| Compound | Space group | Theory | Remark | Result |
|---|---|---|---|---|
| monoclinic CuFrF₃ | C2/c, #15 | r2SCAN meta-GGA | - | cell volume V (20 atoms) 379.6 Å³ |
| orthorhombic MnW₃ | Cmmm, #65 | AM05 | - | cell volume V 115.1 Å³; number of formula units Z 2 |
| monoclinic NiPdCo | C2/m, #12 | r2SCAN meta-GGA | - | cell volume V 146.6 Å³; number of formula units Z 4 |
| hexagonal Ga₄Ti₅ | P6₃/mcm, #193 | r2SCAN meta-GGA | - | cell volume V 288.0 Å³; number of formula units Z 2 |
| trigonal VMo₃S₂Se₆ | P3m1, #156 | rev-vdW-DF2 | - | cell volume V (12 atoms) 233.6 Å³; volume per atom 19.47 Å³ |
| tetragonal ordered Mg₀.₅Zn₀.₅O | P4/mmm, #123 | r2SCAN meta-GGA | - | cell volume V (4 atoms) 38.09 Å³ |
| cubic indium nitride (InN) | F-43m, #216 | PET-MAD-S 1.6 (machine-learned potential) | - | cell volume V (Z = 4) 124.7 Å³ |
| Mg2NbO3 | C2/m | DFT (PBEsol) | - | cell volume V 115.8 Å³; number of atoms in the cell 12 |
| monoclinic V₂CoO₅F₂ | C2/c, #15 | r2SCAN+U | - | cell volume V 512.0 Å³; number of atoms in the cell 40 |
| LaCuZn4 | P-6m2 | r2SCAN meta-GGA | - | cell volume V 104.0 Å³; number of atoms in the cell 6 |
| cubic aluminum antimonide (AlSb) | F-43m, #216 | TPSS | - | cell volume V 239.2 Å³; number of atoms in the cell 8; volume per atom 29.91 Å³ |
| cotunnite HfO2 | Pnma | DFT-LDA | - | cell volume V 114.0 Å³; number of formula units Z 4 |
| C10H12O8 | P-1 | PET-OMat-S+D3(BJ) (machine-learned potential) | - | cell volume V (Z = 1) 294.4 Å³ |
| D019 Fe3Ga | P63/mmc | HSE06 hybrid DFT | doubtful | cell volume V (8 atoms) 104.6 Å³; volume per atom 13.08 Å³ |
| tetragonal Nb₅Te₄ | I4/m, #87 | r2SCAN meta-GGA | - | cell volume V 398.4 Å³; number of atoms in the cell 18 |
| Tl2MgMnCl6 | P21/c | r2SCAN+U+rVV10 | - | cell volume V 488.8 Å³; number of formula units Z 2; volume per atom 24.44 Å³ |
| rhombohedral Rh₃IrYCa | R3m, #160 | CHGNet 0.3.0 (machine-learned potential) | - | cell volume V (hexagonal axes, 18 atoms) 327.4 Å³; volume per atom 18.19 Å³ |
| C16H18N4Na2O12V2 | P-1 | r2SCAN+rVV10 | - | cell volume V (54 atoms) 536.2 Å³ |
| orthorhombic InBaCsTe₃ | Cmcm, #63 | DFT (PBE) | - | cell volume V (24 atoms) 1140 Å³ |
| cubic CuCa₃Sr | Pm-3m, #221 | PET-OMAD-S (machine-learned potential) | - | cell volume V (Z = 1) 184.2 Å³ |
| tetragonal ZnHgCd₂S₄ | P-4m2, #115 | PET-OMAD-S (machine-learned potential) | - | cell volume V 187.1 Å³; number of atoms in the cell 8; volume per atom 23.38 Å³ |
| monoclinic Hf₂VSSe₅ | Cm, #8 | r2SCAN+D3(BJ) | - | cell volume V 413.9 Å³; number of atoms in the cell 18 |
| trigonal NaSi₂H | P3m1, #156 | r2SCAN meta-GGA | - | cell volume V (4 atoms) 69.48 Å³ |
| orthorhombic Ni₃PtLa₄ | Pmm2, #25 | r2SCAN+rVV10 | - | cell volume V 184.0 Å³; number of formula units Z 1; volume per atom 23.00 Å³ |
| Ce3ZrO8 | C2/c | SevenNet-0+D3(BJ) (machine-learned potential) | - | cell volume V 618.9 Å³; number of formula units Z 4 |
| orthorhombic ZnPd₄La | Cmmm, #65 | PET-OMat-S (machine-learned potential) | - | cell volume V (12 atoms) 222.3 Å³; volume per atom 18.53 Å³ |
| cubic ruthenium diselenide | - | optB88-vdW | - | cell volume V (12 atoms) 221.9 Å³ |
| orthorhombic Mn₃Pd₃PtFe | Pmm2, #25 | SevenNet-0 (machine-learned potential) | not the ground state | cell volume V (Z = 1) 110.9 Å³ |
| lonsdaleite germanium | - | GFN1-xTB (tight binding) | - | cell volume V 97.40 Å³; number of atoms in the cell 4 |
| monoclinic Au₄Ta | C2/m, #12 | HISS | - | cell volume V 171.4 Å³; number of atoms in the cell 10; volume per atom 17.14 Å³ |
| orthorhombic RuPN | Pmn2₁, #31 | OFR2 | - | cell volume V 68.63 Å³; number of atoms in the cell 6 |
| hexagonal Sn₂Ti₆Si | P-62m, #189 | r2SCAN meta-GGA | - | cell volume V 161.1 Å³; number of formula units Z 1 |